{"formula": "2D heterostructure MgAl2S4/MoS2", "xc": "HSE06 with r²SCAN's spin-orbit shift", "computed lower sheet's gap [eV]": 2.07, "computed upper sheet's gap [eV]": 3.02}
{"formula": "2D heterostructure InSe/In2Se3-oct", "xc": "HSE06 with r²SCAN's spin-orbit shift", "computed lower sheet's gap [eV]": 1.50, "computed upper sheet's gap [eV]": 2.39}
{"formula": "2D heterostructure PtSe2/ZrS2", "xc": "HSE06 with r²SCAN's spin-orbit shift", "computed lower sheet's gap [eV]": 1.98, "computed upper sheet's gap [eV]": 1.74}